Computed values

PaScLi2Te4 (P2/m) by r2SCAN+rVV10 → ΔE_f -1.2 eV/atom
Ga3Au4AgY2 (P-4m2) by r2SCAN → average partial charge on yttrium by Bader partitioning 1.83 e, average partial charge on silver by Bader partitioning -0.15 e, average partial charge on gold by Bader partitioning -1.09 e, average partial charge on gallium by Bader partitioning 0.28 e
VWSiGe3 (C2) by PET-OMat-S (machine-learned potential) → bulk modulus K 156 GPa
ordered Sn0.5Ge0.5S (P21/m) by r2SCAN+rVV10 → ΔE_f -0.2 eV/atom